Simulation summary

Calculations on Ta₃SiTe₆ in Pnma, orthorhombic with r²SCAN+rVV10 yield an elastic constant C44 of 12.3 GPa, an elastic constant C55 of 54.1 GPa and an elastic constant C66 of 11.4 GPa.

Calculations on LuTiO3 in Pnma (at 300 K) with r²SCAN+U yield a κL along a in a single 100 nm grain of 3.2 W/m·K, a κL along b in a single 100 nm grain of 3.3 W/m·K and an intragranular κ_lat along the c axis (grain size 100 nm) of 3.0 W/m·K.

Calculations on YZnIn intermetallic in Imm2, orthorhombic with r²SCAN yield a ρλ figure of merit along the worst transport axis of 36.9 ×10⁻¹⁶ Ω m².

Calculations on KRhSe2 in R-3m (-2% uniaxial strain along [0001]) with r²SCAN yield an effective mass of electrons of 0.34 m_e.

Calculations on Ca₆PoSe₅ in C2/m, monoclinic with r²SCAN+rVV10 yield an E_above_hull of 27 meV atom⁻¹, a cohesive energy (E_coh) of 4.63 eV per atom, a density of 4.30 g cm⁻³ and an energy of formation including the spin-orbit interaction of -2.172 eV per atom.

With r²SCAN, we obtain for TiW intermetallic in P4/nmm, tetragonal a real permittivity ε′ at 633 nm of 2.8 and an absorptive part ε2 of the complex permittivity for 633 nm light of 26.

Calculations on cobalt palladium sulfide (CoPd₂S₄) in Imma, orthorhombic with r²SCAN yield a magnetic moment per atom of 0.00 μ_B/atom.

Calculations on SrPd4P2 in Cmmm with r²SCAN yield an interband contribution to ε2 at 3 eV of 11 and an interband contribution to ε2 at 5 eV of 4.9.

Calculations on ordered Hf₀.₇₅Zr₀.₂₅GeSb in I4mm, tetragonal (at 2 GPa) with PBEsol (remark: without LO-TO splitting) yield a highest phonon wavenumber at q = 0 (without LO–TO splitting) of 232 cm^-1.

With r²SCAN+rVV10 with HSE06 band edges, we obtain for P4₂/mnm ZnF₂(101) on a P2₁ Te₂O₅(101̄) substrate, coincidence cell 4 an Ev(ZnF₂) - Ev(Te₂O₅) of -1.53 eV and an Ec(ZnF₂) - Ec(Te₂O₅) of 1.29 eV.

With PBEsol, we obtain for lithium sodium fluoride (LiNa₂F₆) in P321, trigonal a density of states within about 0.2 eV of the Fermi energy of 1.740 states/eV per atom.

Calculations on the (110) surface plane of Ti₂V₂Mn intermetallic in I4/mmm, tetragonal (6.4 Å thin film) with PET-OMat-S (machine-learned potential) yield a surface energy γ of 2.09 J/m².

With PBEsol, we obtain for Rb₂SiH₅F in I4mm, tetragonal a lowest ω_opt(Γ) (< 0 if imaginary) of 77.97 cm^-1, an average ε∞ of 2.784, a static refractive index n(0) averaged over directions of 1.669 and an extraordinary minus ordinary refractive index of -0.037.

With r²SCAN+rVV10, we obtain for Ag₂AsCl₅ in P1, triclinic a me* (8° from [100]) of 0.65 m_e, a conduction-band effective mass at 15° from the normal to the (001) plane of 1.3 m_e and an effective electron mass at 6° to the b* axis of 3.4 m_e.

With r²SCAN+U, we obtain for Tl3MnV2F9 in P-3m1 a number of 6s electrons per thallium atom in filled states of 1.9, a normalized first moment of the occupied Tl 6s projected density of states about the VBM of -4.98 eV, a number of 6p electrons per thallium atom in filled states of 0.5, a normalized first moment of the occupied Tl 6p projected density of states about the VBM of -6.30 eV, a number of 3d electrons per manganese atom in filled states of 5.1 and a normalized first moment of the occupied Mn 3d projected density of states about the VBM of -3.66 eV.

Calculations on dichromium pentoxide in P2₁2₁2₁, orthorhombic with r²SCAN+U yield a conduction-band effective mass along c of 5.4 m_e, an electron effective mass me* along the a direction of 5.8 m_e and an electron m* (∥ b) of 7.8 m_e.

With r²SCAN+rVV10, we obtain for C15H14N2 in Fdd2 a number of 2p electrons per carbon atom in filled states of 2.8, a normalized first moment of the occupied C 2p projected density of states about the VBM of -5.62 eV, a number of 1s electrons per hydrogen atom in filled states of 0.7, a normalized first moment of the occupied H 1s projected density of states about the VBM of -6.34 eV, a number of 2p electrons per nitrogen atom in filled states of 3.3 and a normalized first moment of the occupied N 2p projected density of states about the VBM of -4.65 eV.

With r²SCAN, we obtain for rhodium palladium germanide (RhPdGe) in F4̄3m, cubic a V/N of 15.8 Å³/atom.

With r²SCAN, we obtain for Ca3Zn2In in Cmmm a plasma energy of 5.46 eV, a Fermi-surface rms average of vF of 7.39 ×10⁵ m/s, an electrical resistivity times electron MFP of 13.2 ×10⁻¹⁶ Ω m², an ωp,min of 5.25 eV, a maximum plasma frequency of 5.57 eV and a figure of merit ρλ along the optimal transport axis of 12.2 ×10⁻¹⁶ Ω m².

Calculations on Ba₂Pd₄AgGa₃ intermetallic in P4̄m2, tetragonal with r²SCAN yield a real permittivity ε′ at 633 nm of -5.4 and an absorptive part ε2 of the complex permittivity for 633 nm light of 13.

With r²SCAN, we obtain for Os substituting for Ir in TaIrSi in F-43m (1 in 16) a substitution energy E_sub of 1.69 eV.

With r²SCAN, we obtain for MoPt₃Zn₂ intermetallic in P4/mmm, tetragonal an interband contribution to ε2 at 0.5 eV of 45, an interband contribution to ε2 at 0.75 eV of 34, an interband contribution to ε2 at 1 eV of 39, an interband contribution to ε2 at 1.25 eV of 39, an interband contribution to ε2 at 1.5 eV of 29 and an interband contribution to ε2 at 2 eV of 27.

Calculations on CaYCu₂Ga₄ intermetallic in Amm2, orthorhombic with MS0 yield a density of states within about 0.2 eV of the Fermi energy of 0.292 states/eV per atom.

Calculations on electrons as charge carriers in lanthanum tin oxide (La₃SnO₆) in Cmc2₁, orthorhombic with r²SCAN + spin-orbit coupling (remark: The undoped crystal's own electrons and holes change the coefficient by 10 μV/K or more up to 10²⁰ per cm³ at 300 K, up to 10²⁰ at 600 K and up to 10²¹ at 900 K, and the second set's often at heavier doping and lower temperature too. Those values, of which some even have their sign reversed, hang on the overlap, and on giving electrons and holes the same relaxation time. r2SCAN can close a real gap. HSE06 gives these bands no gap) yield a thermopower S with 1e+18 carriers/cm³ at 900 K of 1 uV/K, a thermopower S with 1e+19 carriers/cm³ at 900 K of 1 uV/K, a thermopower S with 1e+20 carriers/cm³ at 900 K of 1 uV/K and a thermopower S with 1e+21 carriers/cm³ at 900 K of 7 uV/K.